DFT results

[r²SCAN] CaMg3Al8 (space group No. 156): formation energy relative to the convex hull = 7 meV per atom, cohesion energy = 3.09 eV/atom, Fermi-level density of states = 0.38 per eV per atom, unrenormalized Sommerfeld coefficient γ_0 = 10.7 mJ/(mol K²), crystal density = 2.38 g/cc
[r²SCAN] Ni12Zn3Ga (space group P4/mmm): formation energy relative to the convex hull = 18 meV per atom, cohesion energy = 4.09 eV/atom, Fermi-level density of states = 0.63 per eV per atom, unrenormalized Sommerfeld coefficient γ_0 = 23.8 mJ/(mol K²), crystal density = 9.12 g/cc